Q: What does DFT (r2SCAN) give for Tl6AsPO8 (P3)?
A: The unit-cell volume (16 atoms) is 329.3 Å³.